DFT results

## Ni4Au5 (I4/mmm, no. 139)
SevenNet-0 (machine-learned potential) results
remark: doubtful: it relaxed to a cell whose proportions differ from the given one's by over 8%
unit-cell volume (Z = 2): 269.0 Å³

## InSbSe (P21/m)
r²SCAN+rVV10 results
unit cell volume: 175.4 Å³
number of atoms in the cell: 6

## In2Au2Sn (P21/m, no. 11)
PET-OMAD-S (machine-learned potential) results
conventional cell volume (Z = 2): 238.5 Å³

## BaCuAs (I41md, no. 109)
MACE-MPA-0 (machine-learned potential) results
unit-cell volume (12 atoms): 308.3 Å³

## Nb6VAl (Cmmm, no. 65)
AM05 results
volume of the unit cell (Z = 2): 266.3 Å³
volume per atom: 16.65 Å³

## ZrCuAl2 (P4/mmm, no. 123)
r²SCAN results
unit-cell volume: 64.85 Å³
number of atoms in the cell: 4

## Na3AsSe3 (P213, no. 198)
r²SCAN+rVV10 results
unit cell volume: 684.6 Å³
number of formula units Z: 4

## Pd2Au6Al (C2/m, no. 12)
PET-OMat-S (machine-learned potential) results
volume of the conventional unit cell: 305.5 Å³
number of atoms in the cell: 18
volume per atom: 16.97 Å³

## Mg4As2Se (P-6m2, no. 187)
optB88-vdW results
conventional cell volume (7 atoms): 198.5 Å³
volume per atom: 28.36 Å³

## G-phase Hf6Co16Si7
r²SCAN results
unit cell volume: 1443 Å³
number of atoms in the cell: 116

## SnPbSeTe (Pm)
LDA results
cell volume: 232.9 Å³
number of atoms in the cell: 8
volume per atom: 29.12 Å³

## ZrTiNbN3 (Imm2, no. 44)
PBEsol results
conventional cell volume: 126.8 Å³
number of atoms in the cell: 12
volume per atom: 10.57 Å³